Computed values

When Ta<sub>2</sub>PtSe<sub>2</sub>S<sub>4</sub> in C2/m is calculated with r2SCAN+rVV10, the nearest neighbours (Pt–S) is 2.34 Å, the nearest neighbours (Pt–Se) is 2.46 Å and the nearest neighbours (Ta–S) is 2.48 Å.
We ran r²SCAN on K<sub>2</sub>TlPaF<sub>8</sub> in I-4m2 and found that its nearest neighbours (Pa–F) is 2.22 Å, its nearest neighbours (K–F) is 2.72 Å and its nearest neighbours (Tl–F) is 2.78 Å.
We ran r2SCAN+rVV10 on Ba<sub>2</sub>Ag<sub>4</sub>Sb<sub>3</sub>As in P-4m2 and found that its nearest neighbours (Ag–Sb) is 2.74 Å, its nearest neighbours (Ag–As) is 2.77 Å and its nearest neighbours (Ba–Sb) is 3.64 Å.
We ran r2SCAN+U on Ca<sub>2</sub>AlCrO<sub>5</sub> in Ima2 and found that its nearest neighbours (Al–O) is 1.74 Å, its nearest neighbours (Cr–O) is 1.95 Å and its nearest neighbours (Ca–O) is 2.31 Å.